{"formula": "CrRh4RuAl2", "sg": "P4/mmm", "xc": "BEEF-vdW", "remark": "another spin order may be lower", "magnetic moment [μB per formula unit]": 2.53}